| Compound | Space group | Functional | Result |
|---|---|---|---|
| AlSiP | R3m | r2SCAN meta-GGA | √⟨u_c²⟩ of Al at 298 K 0.082 angstrom; rms thermal displacement of Al atoms normal to the c axis at 298 K 0.085 angstrom; √⟨u_c²⟩ of Si at 298 K 0.078 angstrom; rms thermal displacement of Si atoms normal to the c axis at 298 K 0.079 angstrom; √⟨u_c²⟩ of P at 298 K 0.078 angstrom; rms thermal displacement of P atoms normal to the c axis at 298 K 0.080 angstrom |
| Na$_{2}$Cu$_{2}$TeO$_{6}$ | C2/m | r2SCAN meta-GGA | Te rms displacement from equilibrium along a, ⟨u_a²⟩^(1/2), at 298 K 0.064 angstrom; b-axis RMS displacement of Te at 298 K 0.053 angstrom; √⟨u_c²⟩ of Te at 298 K 0.071 angstrom; O rms displacement from equilibrium along a, ⟨u_a²⟩^(1/2), at 298 K 0.089 angstrom; b-axis RMS displacement of O at 298 K 0.074 angstrom; √⟨u_c²⟩ of O at 298 K 0.092 angstrom |
| defect pyrochlore RbFe$_{2}$F$_{6}$ | - | r²SCAN+U | Rb rms displacement from equilibrium along a, ⟨u_a²⟩^(1/2), at 298 K 0.168 angstrom; b-axis RMS displacement of Rb at 298 K 0.179 angstrom; √⟨u_c²⟩ of Rb at 298 K 0.144 angstrom; Fe rms displacement from equilibrium along a, ⟨u_a²⟩^(1/2), at 298 K 0.099 angstrom; b-axis RMS displacement of Fe at 298 K 0.089 angstrom; √⟨u_c²⟩ of Fe at 298 K 0.092 angstrom |
| LiCaSb | Pnma | r2SCAN meta-GGA | Li rms displacement from equilibrium along a, ⟨u_a²⟩^(1/2), at 298 K 0.150 angstrom; b-axis RMS displacement of Li at 298 K 0.122 angstrom; √⟨u_c²⟩ of Li at 298 K 0.123 angstrom; Ca rms displacement from equilibrium along a, ⟨u_a²⟩^(1/2), at 298 K 0.102 angstrom; b-axis RMS displacement of Ca at 298 K 0.106 angstrom; √⟨u_c²⟩ of Ca at 298 K 0.116 angstrom |
| NiFeSe$_{4}$ | P2$_{1}$/c | r2SCAN meta-GGA | Ni rms displacement from equilibrium along a, ⟨u_a²⟩^(1/2), at 298 K 0.079 angstrom; b-axis RMS displacement of Ni at 298 K 0.076 angstrom; √⟨u_c²⟩ of Ni at 298 K 0.076 angstrom; Fe rms displacement from equilibrium along a, ⟨u_a²⟩^(1/2), at 298 K 0.062 angstrom; b-axis RMS displacement of Fe at 298 K 0.062 angstrom; √⟨u_c²⟩ of Fe at 298 K 0.061 angstrom |
| Li$_{2}$BeCl$_{4}$ | Pnma | r2SCAN meta-GGA | Cl rms displacement from equilibrium along a, ⟨u_a²⟩^(1/2), at 298 K 0.131 angstrom; b-axis RMS displacement of Cl at 298 K 0.131 angstrom; √⟨u_c²⟩ of Cl at 298 K 0.118 angstrom |
| Ba3Sc2F12 | P4/mbm | r2SCAN meta-GGA | √⟨u_c²⟩ of Ba at 298 K 0.091 angstrom; rms thermal displacement of Ba atoms normal to the c axis at 298 K 0.094 angstrom; √⟨u_c²⟩ of Sc at 298 K 0.078 angstrom; rms thermal displacement of Sc atoms normal to the c axis at 298 K 0.086 angstrom; √⟨u_c²⟩ of F at 298 K 0.103 angstrom; rms thermal displacement of F atoms normal to the c axis at 298 K 0.116 angstrom |
| Hf3TiO8 | P-1 | r2SCAN meta-GGA | Hf rms displacement from equilibrium along a, ⟨u_a²⟩^(1/2), at 298 K 0.056 angstrom; b-axis RMS displacement of Hf at 298 K 0.053 angstrom; √⟨u_c²⟩ of Hf at 298 K 0.053 angstrom; Ti rms displacement from equilibrium along a, ⟨u_a²⟩^(1/2), at 298 K 0.063 angstrom; b-axis RMS displacement of Ti at 298 K 0.066 angstrom; √⟨u_c²⟩ of Ti at 298 K 0.064 angstrom |
| Ba5B4O10F2 | C2/c | r2SCAN meta-GGA | O rms displacement from equilibrium along a, ⟨u_a²⟩^(1/2), at 298 K 0.127 angstrom; b-axis RMS displacement of O at 298 K 0.113 angstrom; √⟨u_c²⟩ of O at 298 K 0.133 angstrom; F rms displacement from equilibrium along a, ⟨u_a²⟩^(1/2), at 298 K 0.146 angstrom; b-axis RMS displacement of F at 298 K 0.123 angstrom; √⟨u_c²⟩ of F at 298 K 0.111 angstrom |
| wurtzite-stannite Cu2HgGeS4 | Pmn21 | r2SCAN meta-GGA | Cu rms displacement from equilibrium along a, ⟨u_a²⟩^(1/2), at 298 K 0.128 angstrom; b-axis RMS displacement of Cu at 298 K 0.130 angstrom; √⟨u_c²⟩ of Cu at 298 K 0.123 angstrom; Hg rms displacement from equilibrium along a, ⟨u_a²⟩^(1/2), at 298 K 0.148 angstrom; b-axis RMS displacement of Hg at 298 K 0.145 angstrom; √⟨u_c²⟩ of Hg at 298 K 0.130 angstrom |
| Zn$_{2}$SiO$_{5}$ | Imm2 | r2SCAN meta-GGA | O rms displacement from equilibrium along a, ⟨u_a²⟩^(1/2), at 298 K 0.103 angstrom; b-axis RMS displacement of O at 298 K 0.108 angstrom; √⟨u_c²⟩ of O at 298 K 0.106 angstrom |
| Na$_{2}$LiIrO$_{4}$ | P2/m | r2SCAN meta-GGA | Ir rms displacement from equilibrium along a, ⟨u_a²⟩^(1/2), at 298 K 0.060 angstrom; b-axis RMS displacement of Ir at 298 K 0.051 angstrom; √⟨u_c²⟩ of Ir at 298 K 0.059 angstrom; O rms displacement from equilibrium along a, ⟨u_a²⟩^(1/2), at 298 K 0.078 angstrom; b-axis RMS displacement of O at 298 K 0.076 angstrom; √⟨u_c²⟩ of O at 298 K 0.076 angstrom |
| BaSr$_{2}$MgSi$_{2}$O$_{8}$ | P-3m1 | r2SCAN meta-GGA | √⟨u_c²⟩ of Ba at 298 K 0.066 angstrom; rms thermal displacement of Ba atoms normal to the c axis at 298 K 0.106 angstrom; √⟨u_c²⟩ of Sr at 298 K 0.068 angstrom; rms thermal displacement of Sr atoms normal to the c axis at 298 K 0.082 angstrom; √⟨u_c²⟩ of Mg at 298 K 0.072 angstrom; rms thermal displacement of Mg atoms normal to the c axis at 298 K 0.069 angstrom |
| Rb$_{3}$Mo$_{2}$Cl$_{9}$ | P6$_{3}$/mmc | r²SCAN+U+rVV10 | √⟨u_c²⟩ of Rb at 298 K 0.191 angstrom; rms thermal displacement of Rb atoms normal to the c axis at 298 K 0.177 angstrom; √⟨u_c²⟩ of Mo at 298 K 0.142 angstrom; rms thermal displacement of Mo atoms normal to the c axis at 298 K 0.122 angstrom; √⟨u_c²⟩ of Cl at 298 K 0.171 angstrom; rms thermal displacement of Cl atoms normal to the c axis at 298 K 0.160 angstrom |
| monoclinic CaCuGeO4·H2O | P21/c | r2SCAN meta-GGA | H rms displacement from equilibrium along a, ⟨u_a²⟩^(1/2), at 298 K 0.139 angstrom; b-axis RMS displacement of H at 298 K 0.147 angstrom; √⟨u_c²⟩ of H at 298 K 0.154 angstrom |
| MgNb2S4 | Pnnm | r2SCAN meta-GGA | S rms displacement from equilibrium along a, ⟨u_a²⟩^(1/2), at 298 K 0.071 angstrom; b-axis RMS displacement of S at 298 K 0.070 angstrom; √⟨u_c²⟩ of S at 298 K 0.071 angstrom |
| CaHfO$_{3}$ (calcium hafnium oxide) | R-3 | r2SCAN meta-GGA | √⟨u_c²⟩ of Ca at 298 K 0.078 angstrom; rms thermal displacement of Ca atoms normal to the c axis at 298 K 0.078 angstrom; √⟨u_c²⟩ of Hf at 298 K 0.066 angstrom; rms thermal displacement of Hf atoms normal to the c axis at 298 K 0.059 angstrom; √⟨u_c²⟩ of O at 298 K 0.081 angstrom; rms thermal displacement of O atoms normal to the c axis at 298 K 0.078 angstrom |
| Ba3LuRu2O9 | P63/mmc | r2SCAN meta-GGA | √⟨u_c²⟩ of O at 298 K 0.091 angstrom; rms thermal displacement of O atoms normal to the c axis at 298 K 0.093 angstrom |
| laihunite (Fe$_{3}$Si$_{2}$O$_{8}$) | - | r²SCAN+U | O rms displacement from equilibrium along a, ⟨u_a²⟩^(1/2), at 298 K 0.081 angstrom; b-axis RMS displacement of O at 298 K 0.074 angstrom; √⟨u_c²⟩ of O at 298 K 0.076 angstrom |
| α-BaCaAlF$_{7}$ | - | r2SCAN meta-GGA | Al rms displacement from equilibrium along a, ⟨u_a²⟩^(1/2), at 298 K 0.082 angstrom; b-axis RMS displacement of Al at 298 K 0.083 angstrom; √⟨u_c²⟩ of Al at 298 K 0.077 angstrom; F rms displacement from equilibrium along a, ⟨u_a²⟩^(1/2), at 298 K 0.111 angstrom; b-axis RMS displacement of F at 298 K 0.113 angstrom; √⟨u_c²⟩ of F at 298 K 0.110 angstrom |
| rhombohedral Ag2Cl6IrK | R-3 | r²SCAN+rVV10 | √⟨u_c²⟩ of Cl at 298 K 0.193 angstrom; rms thermal displacement of Cl atoms normal to the c axis at 298 K 0.167 angstrom |
| CsYCdSe$_{3}$ | Cmcm | r²SCAN+rVV10 | Cs rms displacement from equilibrium along a, ⟨u_a²⟩^(1/2), at 298 K 0.143 angstrom; b-axis RMS displacement of Cs at 298 K 0.132 angstrom; √⟨u_c²⟩ of Cs at 298 K 0.186 angstrom; Y rms displacement from equilibrium along a, ⟨u_a²⟩^(1/2), at 298 K 0.092 angstrom; b-axis RMS displacement of Y at 298 K 0.125 angstrom; √⟨u_c²⟩ of Y at 298 K 0.094 angstrom |
| BeO (beryllium monoxide) | P6$_{3}$/m | r2SCAN meta-GGA | √⟨u_c²⟩ of Be at 298 K 0.065 angstrom; rms thermal displacement of Be atoms normal to the c axis at 298 K 0.070 angstrom; √⟨u_c²⟩ of O at 298 K 0.058 angstrom; rms thermal displacement of O atoms normal to the c axis at 298 K 0.064 angstrom |
| ordered CdSe$_{0.5}$S$_{0.5}$ | P-4m2 | r²SCAN+rVV10 | √⟨u_c²⟩ of Cd at 298 K 0.147 angstrom; rms thermal displacement of Cd atoms normal to the c axis at 298 K 0.146 angstrom; √⟨u_c²⟩ of Se at 298 K 0.130 angstrom; rms thermal displacement of Se atoms normal to the c axis at 298 K 0.132 angstrom; √⟨u_c²⟩ of S at 298 K 0.132 angstrom; rms thermal displacement of S atoms normal to the c axis at 298 K 0.127 angstrom |